Ga2SbP(101) surface (space group No. 122), top layer half a layer of Ga, then Sb, from the bulk band edges / r2SCAN meta-GGA / surface electron affinity: 3.61 eV
SiAsS, neutral Si vacancy in a sheet, simulation box of 36 atoms / HSE06 hybrid DFT / electron affinity: 5.06 eV